First-principles data

According to r²SCAN, Al₅LaMg₇ in Imm2 has an avg. Bader charge (La) of 1.13 e and an avg. Bader charge (Al) of -1.85 e. According to r²SCAN, NbCo4Ni in F-43m has a L* of 82, a CIELAB red-green coordinate a* of -3, a yellowness (b*) of 5 and a CIELAB chroma C* of 6. At the HSE06 level, B₂CaGeO₆ in R3̄ shows an ion-clamped dielectric constant of 3.01, a refractive index of 1.73, a double refraction of 0.115, a normal-incidence reflectance below the band gap of 0.072 and an electronic polarisability of 9.58 Å³ per formula unit. At the r²SCAN level, Co₄RhSc₅ in P4/mmm shows an average volume per atom of 16 Å3/atom.